First-principles data

ZnPd2NiSc4 (space group No. 166) by HISS+SOC => unit cell volume (hexagonal axes) 423.7 Å³, number of atoms in the cell 24, volume per atom 17.66 Å³
CdPd2Pt (space group No. 123) by HSE06 => unit cell volume 63.77 Å³, number of formula units Z 1, volume per atom 15.94 Å³
SbF4I (space group No. 129) by PBE+D3(BJ) => unit cell volume (Z = 2) 236.3 Å³
TaTi4N4 (space group No. 87) by LDA => unit cell volume 183.8 Å³, number of formula units Z 2
GaScIn2O6 (space group No. 187) by PBEsol => unit cell volume 121.5 Å³, number of formula units Z 1
MgHgZn3S5 (space group R3m) by LDA => unit cell volume (hexagonal axes) 615.5 Å³, number of formula units Z 3
La4Ru (space group I41/amd) by r²SCAN => unit cell volume 692.6 Å³, number of formula units Z 4
EuKSiS4 (space group No. 4) by revPBE+D3 => unit cell volume 336.7 Å³, number of atoms in the cell 14